DFT results

[r2SCAN] AgF3Na4 (space group No. 194): unit cell volume = 232.2 Å³, number of formula units Z = 2
[r2SCAN+D3(BJ)] α-MgCl2 (space group R-3m): unit cell volume (hexagonal axes) = 198.8 Å³, number of formula units Z = 3
[MACE-MPA-0+D3(BJ) (machine-learned potential)] GeO12Si4Zr (space group No. 21): unit cell volume (36 atoms) = 570.9 Å³
[r2SCAN] Al2InN5Y2 (space group No. 160): unit cell volume (hexagonal axes, Z = 3) = 350.7 Å³
[MACE-MPA-0 (machine-learned potential)] AgCuSe4Sr2 (space group No. 12): unit cell volume (Z = 2) = 441.0 Å³, volume per atom = 27.56 Å³
[r2SCAN+rVV10+SOC] Ge2P2Te5 (space group P-3m1): unit cell volume = 236.0 Å³, number of formula units Z = 1
[SCAN] cubic O3SrTi (space group No. 221): unit cell volume = 59.81 Å³, number of formula units Z = 1
[PBEsol] Ge5Ni2SiSr2 (space group No. 38): unit cell volume = 365.2 Å³, number of formula units Z = 2
[GFN1-xTB (tight binding)] S3Se5W4 (space group No. 156) (remark: doubtful: it relaxed to a cell whose proportions differ from the given one's by over 8%): unit cell volume (12 atoms) = 216.9 Å³
[HSE06+D3] C12H8AuN5O3 (space group No. 5): unit cell volume = 678.9 Å³, number of atoms in the cell = 58
[mBEEF] AuInSr2 (space group No. 38): unit cell volume = 266.2 Å³, number of atoms in the cell = 8
[HSE06] GeRu4Si3Sr2 (space group No. 38): unit cell volume (20 atoms) = 370.2 Å³, volume per atom = 18.51 Å³
[PET-MAD-S 1.6 (machine-learned potential)] InNaS2 (space group No. 122): unit cell volume = 423.3 Å³, number of formula units Z = 4, volume per atom = 26.46 Å³
[r2SCAN] MgN2Sr (space group No. 194): unit cell volume = 109.5 Å³, number of atoms in the cell = 8, volume per atom = 13.69 Å³
[HSE06] CuInPt2 (space group No. 123): unit cell volume (Z = 1) = 61.83 Å³
[r2SCAN+rVV10] S8SnTi2Zr (space group No. 10): unit cell volume (12 atoms) = 255.3 Å³
[r2SCAN] Ba8HfSn7O24 (space group I4/mmm): unit cell volume = 1133 Å³, number of formula units Z = 2
[r2SCANh] Zn2OSe (space group I-42d): unit cell volume (16 atoms) = 261.4 Å³
[PET-MAD-S 1.6+D3(BJ) (machine-learned potential)] AcHgO6I (space group P312): unit cell volume (Z = 1) = 138.0 Å³, volume per atom = 15.33 Å³
[r2SCAN] Ag4B4TeSSe6 (space group P1): unit cell volume = 307.1 Å³, number of formula units Z = 1, volume per atom = 19.19 Å³
[PBEsol] ilmenite-type LiNbO3 (space group No. 148): unit cell volume (hexagonal axes, Z = 6) = 331.4 Å³
[PBE] CrGe2Si2W (space group No. 38): unit cell volume (Z = 2) = 166.3 Å³
[PBE] SrGaGeH (space group P3m1): unit cell volume = 80.11 Å³, number of atoms in the cell = 4
[r2SCAN+SOC] LaRu2Sn2Sr (space group No. 99): unit cell volume = 154.7 Å³, number of atoms in the cell = 6, volume per atom = 25.78 Å³